Simulation summary

SevenNet-0 (machine-learned potential) predicts that Hf3ScAs2 [P-4m2] has a volume of 19.3 A^3/atom.